At the DFT-PBEsol level, Mo3Fe2LiN6 (Cmcm, no. 63) shows a shear modulus of elasticity of 140 GPa and an E-modulus of 353 GPa. According to rev-vdW-DF2, GaTaHfC (P-3m1, no. 164) ((11-20) plane strained biaxially by +0.5%) has an electronic density of states near the Fermi level (within about 0.2 eV) of 0.288 states/eV per atom. According to r²SCAN+rVV10, RuBr4 (P2/m) has a theoretical E_gap of 0.77 eV. According to DFT-r2SCAN, TlFe3Te3 (P21/m) has a distance between nearest iron atoms of 2.44 Å, a nearest-neighbour Fe–Te distance of 2.68 Å and a nearest-neighbour Tl–Te distance of 3.48 Å. At the vdW-DF2 level, BiCuBa (P63/mmc, no. 194) (remark: doubtful: it includes the strain energy of another functional's geometry) shows a ΔHf of -0.61 eV atom⁻¹. At the r²SCAN+rVV10 level, rhombohedral LaCuO2(01-12) grown on cubic Ge(100) shows an interface separation energy of 0.967 J/m², a minimum distance across the interface d_min of 1.89 Å and an interfacial dipole energy of -1.80 eV. At the DFT-r2SCAN level, Y3ZrS6 (R-3) shows a bulk modulus B0 of 71 GPa. According to DFT-r2SCAN, SrPrCuSe2S (Cmcm) has an electron band mass of 0.60 m_0.